First-principles data

Formula	Space group	Theory	Result
gadolinium palladium antimonide (Gd5Pd2Sb)	I4/mcm	r²SCAN	unit cell volume (Z = 4) 846.4 Å³
ilmenite-type zinc metatitanate	-	PET-OMat-S (machine-learned potential)	unit cell volume (hexagonal axes, Z = 6) 321.0 Å³
BeCd2 intermetallic	Amm2	LDA	unit cell volume (12 atoms) 205.8 Å³; volume per atom 17.15 Å³
rubidium lutetium selenide (RbLuSe2)	P6_3/mmc	r²SCAN+rVV10	unit cell volume (Z = 2) 232.3 Å³; volume per atom 29.04 Å³
titanium vanadium molybdenum nitride (TiVMo6N8)	P-3m1	GGA-PBEsol	unit cell volume (16 atoms) 153.5 Å³
yttrium nickel hafnium nitride (YNiHfN3)	C2	r²SCAN	unit cell volume (Z = 4) 280.1 Å³; volume per atom 11.67 Å³
Mg4Pt3In	P4/mmm	PET-OMat-S (machine-learned potential)	unit cell volume 138.0 Å³; number of formula units Z 1; volume per atom 17.25 Å³
Cs2NiCl5	I4mm	optPBE-vdW	unit cell volume 527.1 Å³; number of atoms in the cell 16
HfPt2Se3Te3	P3m1	r²SCAN+rVV10	unit cell volume 221.6 Å³; number of atoms in the cell 9
titanium aluminum carbide (TiAlC2)	P4/mmm	PET-OMat-S (machine-learned potential)	unit cell volume 40.06 Å³; number of atoms in the cell 4
Mg2PI	P-3m1	HSE	unit cell volume (Z = 2) 211.5 Å³
NbVAl intermetallic	Imma	r²SCAN+SOC	unit cell volume (12 atoms) 186.7 Å³
Tl2PbGe2S6	C2/c	r²SCAN+rVV10	unit cell volume 1146 Å³; number of formula units Z 4; volume per atom 26.05 Å³
SnSTe	P2_1/m	rVV10	unit cell volume (6 atoms) 182.8 Å³
CuAu-ordered InGaP2	-	r²SCAN	unit cell volume 91.46 Å³; number of formula units Z 1; volume per atom 22.87 Å³
Hg3ZnTe4	Fmm2	MACE-MPA-0 (machine-learned potential)	unit cell volume (32 atoms) 1124 Å³
V5Pt intermetallic	C2/m	OFR2	unit cell volume 159.6 Å³; number of atoms in the cell 12
barium thallium niobium oxide (Ba2TlNbO6)	Fm-3m	SCAN+rVV10	unit cell volume (Z = 4) 593.5 Å³; volume per atom 14.84 Å³
Co3Pd5	P4/mmm	LDA	unit cell volume (8 atoms) 102.6 Å³; volume per atom 12.82 Å³
B2 ScPt	Pm-3m	r²SCAN	unit cell volume 35.42 Å³; number of atoms in the cell 2
lead beryllium sulfide (Pb3Be2S5)	I4/mmm	GGA-PBEsol	unit cell volume (20 atoms) 432.7 Å³
Mo2SnN	R3m	OFR2	unit cell volume (hexagonal axes) 175.8 Å³; number of formula units Z 3
CuGePTe	R3m	GGA-PBEsol	unit cell volume (hexagonal axes, 12 atoms) 274.2 Å³
InSbS	C2/m	HSE06+D3(BJ)	unit cell volume (Z = 4) 326.0 Å³